{"formula": "B₂Al₃N₄P", "sg": "I4̄m2, no. 119", "xc": "evGW0@r2SCAN", "computed smallest direct gap [eV]": 2.485}
{"formula": "Ti₂TaV₃C₄", "sg": "P3̄m1, no. 164", "case": "at 16 GPa", "xc": "GGA-PBEsol", "volume [Å³/atom]": 10.6}
{"formula": "Mn3(PO4)2", "sg": "P21/c", "xc": "r2SCAN+U", "distance to the next valence band of its spin [eV]": 0.13}
{"formula": "Ba₆TeSe₅", "sg": "C2/m, no. 12", "xc": "r2SCAN+rVV10", "rms displacement at 298 K (Ba, a) [Å]": 0.107, "rms displacement at 298 K (Ba, b) [Å]": 0.107, "rms displacement at 298 K (Ba, c) [Å]": 0.108, "rms displacement at 298 K (Te, a) [Å]": 0.107, "rms displacement at 298 K (Te, b) [Å]": 0.107, "rms displacement at 298 K (Te, c) [Å]": 0.107}
{"formula": "Sr₂ZnRuO₅", "sg": "Cmc2₁, no. 36", "case": "Mössbauer hyperfine parameters of 99Ru", "xc": "r²SCAN", "isomer shift against Ru metal (Ru) [mm/s]": -0.26, "quadrupole coupling (Ru) [mm/s]": 0.57, "field gradient Vzz (Ru) [×10²¹ V/m²]": 7.41, "field gradient's asymmetry (Ru)": 0.02}
{"formula": "InGaTe2", "sg": "Pm", "xc": "HSE06+D3", "formation energy [eV/atom]": -0.37}
{"formula": "lutetium cobalt oxide perovskite", "sg": "Pnma, no. 62", "xc": "r2SCAN + spin-orbit coupling", "valence spin splitting [meV]": 0.00, "valence spin splitting coefficient α [eV Å]": 0.00, "conduction spin splitting [meV]": 0.00, "conduction spin splitting coefficient α [eV Å]": 0.00}
{"formula": "Au₇Cu", "sg": "Cmmm, no. 65", "xc": "GGA-PBEsol", "computed band gap [eV]": 0.00}
{"formula": "HfTiSi", "sg": "P4/nmm, no. 129", "case": "+1.6% uniaxial strain along [110]", "xc": "PBEsol+DMFT", "largest lasting moment of a d shell in the paramagnet [μB]": 0.280, "largest instantaneous moment of a d shell [μB]": 1.653, "mass enhancement of the quasiparticles": 1.218}
{"formula": "palladium silicide in contact with H-terminated diamond (111)", "xc": "r2SCAN with HSE06 band edges", "remark": "this method failed its lab check", "electron barrier [eV]": 4.72, "hole barrier [eV]": 0.58}
{"formula": "La₂IrPd₃Al₄", "sg": "P4̄m2, no. 115", "xc": "r²SCAN", "states at Fermi level with spin-orbit coupling [per eV per atom]": 0.72}
{"formula": "Ba3IrO6", "sg": "C2/m", "xc": "r²SCAN", "net magnetic moment [μB/atom]": 0.00}
{"formula": "Ba₄OSe₂S", "sg": "Imma, no. 74", "xc": "r2SCAN+rVV10", "nearest neighbours (Ba–O) [Å]": 2.87, "nearest neighbours (Ba–S) [Å]": 3.11, "nearest neighbours (Ba–Se) [Å]": 3.17}
{"formula": "SrPu₄O₁₂", "sg": "C2/m, no. 12", "xc": "r2SCAN+U", "net magnetic moment [μB/atom]": 0.59}
{"formula": "lanthanum pyrosilicate", "sg": "C2/m, no. 12", "case": "Cl_{O}, site 8j at 0.23 0.14 0.23, in the growth that favours it most", "xc": "r2SCAN with HSE06 band edges", "formation energy with Fermi level at valence band top (charge +1) [eV]": -1.24, "formation energy with Fermi level at valence band top (charge 0) [eV]": 3.63, "formation energy with Fermi level at valence band top (charge -1) [eV]": 7.94}
{"formula": "Nb₃Si₂ (100) on a Ba₃W₂O₉ (112̄3) substrate", "xc": "r2SCAN+rVV10 with HSE06 band edges", "remark": "this method failed a lab check: a barrier's change between two metals on one substrate", "electron barrier [eV]": 0.534, "hole barrier [eV]": 4.39}